Simulation summary

Formula & Symmetry & System & experimental value & Functional & Remark & Result \\
\hline
CuNbO$_{3}$ (copper niobium oxide) & #12 & -1.5% (100) biaxial strain & - & DFT-PBEsol & doubtful & ⟨ε$_{∞}$⟩ 6.521; direction-averaged n(0) 2.554 \\
chalcopyrite AgGaSe$_{2}$ & #122 & - & electronic permittivity = 6.8 (298 K), refractive index = 2.57 (chalcopyrite) & DFT (r2SCAN) & doubtful & ⟨ε$_{∞}$⟩ 7.772; direction-averaged n(0) 2.788 \\
TaSbV$_{2}$O$_{10}$ & #38 & - & - & DFT (r2SCAN) & - & ⟨ε$_{∞}$⟩ 4.650; direction-averaged n(0) 2.156 \\
Zn$_{5}$STe$_{4}$ & #119 & - & - & DFT-PBEsol & doubtful & ⟨ε$_{∞}$⟩ 8.646; average lattice thermal conductivity at 300 K 9.480 W/m·K; κ$_{lat}$ ⊥ c at 300 K 10.75 W/m·K; Tr(κ$_{L}$)/3 at 300 K with zero isotopic mass variance 9.780 W/m·K; direction-averaged n(0) 2.940 \\
SrLiAuGeS2Se2 & P1 & - & - & DFT (r2SCAN) & doubtful & ⟨ε$_{∞}$⟩ 5.878; direction-averaged n(0) 2.425 \\
RbGaGeBr$_{2}$Cl$_{4}$ & #5 & - & - & DFT (r2SCAN) & - & ⟨ε$_{∞}$⟩ 3.179; direction-averaged n(0) 1.783 \\
Rb$_{2}$BaSnI$_{6}$ (rubidium barium tin iodide) & #146 & - & - & DFT-PBEsol & - & ⟨ε$_{∞}$⟩ 3.973; direction-averaged n(0) 1.993; Δn (n$_{e}$ − n$_{o}$) -0.005 \\
Ta$_{2}$O$_{5}$ (tantalum oxide) & #59 & +4.5% (001) biaxial strain & unstrained Ta2O5 (phase not stated): electronic permittivity = 4.84 (from refractive index squared), refractive index = 2.28 (at 400 nm) & DFT (r2SCAN) & - & ⟨ε$_{∞}$⟩ 4.967; direction-averaged n(0) 2.229 \\
Cs2NaAlBr3F3 & Fmm2 & - & - & DFT (r2SCAN) & - & ⟨ε$_{∞}$⟩ 2.484; direction-averaged n(0) 1.576 \\
CdZnTe$_{2}$ (cadmium zinc telluride) & #122 & - & - & DFT (r2SCAN) & - & ⟨ε$_{∞}$⟩ 7.733; direction-averaged n(0) 2.781 \\
KBeSb (potassium beryllium antimonide) & #194 & - & - & DFT-PBEsol & doubtful & ⟨ε$_{∞}$⟩ 7.976; direction-averaged n(0) 2.824 \\
Ba4SbCl5 & Immm & on the lattice of Ba4AsCl5 & - & N12 & doubtful & ⟨ε$_{∞}$⟩ 4.170; direction-averaged n(0) 2.042 \\
RbUO$_{3}$Cl & #11 & +3% strain along [100], no Poisson relaxation & - & SG4 & - & ⟨ε$_{∞}$⟩ 3.453; direction-averaged n(0) 1.858 \\
Mg$_{2}$Zn$_{2}$Se$_{3}$Te & #156 & - & - & DFT-PBEsol & doubtful & ⟨ε$_{∞}$⟩ 6.425; direction-averaged n(0) 2.535 \\
CsRbO$_{2}$ (cesium rubidium oxide) & #20 & - & - & DFT (r2SCAN) & - & ⟨ε$_{∞}$⟩ 2.831; direction-averaged n(0) 1.683 \\
1:2 ordered perovskite Ba$_{3}$CaTa$_{2}$O$_{9}$ & - & - & - & DFT-PBEsol & - & ⟨ε$_{∞}$⟩ 4.624; direction-averaged n(0) 2.150; Δn (n$_{e}$ − n$_{o}$) -0.035 \\
ZnS & P63mc & at 2.5 GPa & ZnS (phase not stated) at ambient pressure: electronic permittivity = 5.13 (square of refractive index), refractive index = 2.36 (Ag-activated scintillator); ZnS (wurtzite, P63mc) at ambient pressure: size of the birefringence = 0.004 (single crystal, at 1400 nm) & r2SCAN+D3(BJ) & - & ⟨ε$_{∞}$⟩ 5.433; direction-averaged n(0) 2.331; Δn (n$_{e}$ − n$_{o}$) 0.003 \\
CaInCl3 & Cmcm & on the lattice of CaInBr3 & - & DFT (r2SCAN) & - & ⟨ε$_{∞}$⟩ 3.067; direction-averaged n(0) 1.751 \\
CaZn$_{3}$SeTe$_{3}$ & #160 & +0.8% (0001) biaxial strain & - & DFT-PBEsol & doubtful & ⟨ε$_{∞}$⟩ 7.535; direction-averaged n(0) 2.745 \\
Cd3ZnSe4 & R3m & on the lattice of Cd3ZnS4 & - & DFT (r2SCAN) & - & ⟨ε$_{∞}$⟩ 6.435; direction-averaged n(0) 2.537 \\
triclinic RbLi₂BiBr₅Cl & P1 & - & - & DFT (r2SCAN) & - & ⟨ε$_{∞}$⟩ 3.031; direction-averaged n(0) 1.741 \\
Ba3SrO8 & Immm & - & - & DFT (r2SCAN) & - & ⟨ε$_{∞}$⟩ 3.302; direction-averaged n(0) 1.817 \\
CaBr$_{4}$ (calcium bromide) & #2 & - & - & r2SCAN+D4 & - & ⟨ε$_{∞}$⟩ 4.348; direction-averaged n(0) 2.085 \\
monoclinic SrZrAsPO₈ & Cm & - & - & DFT-PBEsol & - & ⟨ε$_{∞}$⟩ 3.243; direction-averaged n(0) 1.801 \\